First-principles data

We ran r²SCAN on Ir₂AgZn₃ (space group Cmmm, #65) and found that its number of 5d electrons per iridium atom in filled states is 8.6, its Ir 5d-band center vs. EF (occupied states) is -2.46 eV, its number of 4d electrons per silver atom in filled states is 9.8, its Ag 4d-band center vs. EF (occupied states) is -5.57 eV, its number of 3d electrons per zinc atom in filled states is 10 and its Zn 3d-band center vs. EF (occupied states) is -7.28 eV.